When a neutral vacant O site in monoclinic double perovskite NbO6Sr2Y (site 4e at 0.18 0.02 0.27, O-rich) is calculated with r²SCAN, the unrelaxed defect formation energy is 6.96 eV and the total magnetic moment change ΔM is 0.0 μ_B. We ran r2SCAN+rVV10 on a neutral S vacancy in Cd2ZnSe2S (space group Cmc21) (S-rich) and found that its unrelaxed defect formation energy is 4.15 eV and its total magnetic moment change ΔM is 0.0 μ_B. When a neutral vacant Co site in monoclinic CoGe (site 2c at 0 0 0.5, Co-rich) is calculated with r²SCAN, the unrelaxed defect formation energy is 0.65 eV and the total magnetic moment change ΔM is 0.0 μ_B. We ran r²SCAN on a neutral V vacancy in V5Se4 (space group C2/m) (site 4i at 0.41 0 0.07, V-rich) and found that its unrelaxed defect formation energy is 0.69 eV and its total magnetic moment change ΔM is 2.7 μ_B. When a neutral vacant Cr site in cementite-type CCr3 (site 8d at 0.18 0.06 0.66, Cr-rich) is calculated with r²SCAN, the unrelaxed defect formation energy is 2.07 eV and the total magnetic moment change ΔM is 1.3 μ_B. We ran r²SCAN on a neutral vacant Co site in alpha-Co3Sn2 (site 4c at 0.09 0.25 0.12, Co-rich) and found that its unrelaxed defect formation energy is 0.13 eV. When a neutral Co vacancy in YCo12B6 (space group R-3m) (site 18h at 0.09 0.91 0.37, Co-rich) is calculated with r²SCAN, the unrelaxed defect formation energy is 1.66 eV and the total magnetic moment change ΔM is -0.5 μ_B. When a neutral vacant Gd site in Gd2O4Zn (space group C2/m) (site 4i at 0.11 0 0.45, Gd-rich) is calculated with r²SCAN, the unrelaxed defect formation energy is 14.75 eV and the total magnetic moment change ΔM is 8 μ_B. We ran r²SCAN on a neutral vacant B site in hexagonal B2Mg (B-rich) and found that its unrelaxed defect formation energy is 2.62 eV. When a neutral O vacancy in Sr3Al3TaSi2O14 (space group P321) (site 2d at 1/3 2/3 0.79, O-rich) is calculated with r²SCAN, the unrelaxed defect formation energy is 6.18 eV and the total magnetic moment change ΔM is 0.0 μ_B. When a neutral vacant Co site in CoSiTi (space group Pnma) (Co-rich) is calculated with r²SCAN, the unrelaxed defect formation energy is 2.36 eV and the total magnetic moment change ΔM is -2.7 μ_B. When a neutral vacant Sr site in tetragonal O3SrTi (space group I4/mcm) (Sr-rich) is calculated with r²SCAN, the unrelaxed defect formation energy is 10.43 eV and the total magnetic moment change ΔM is 0.0 μ_B.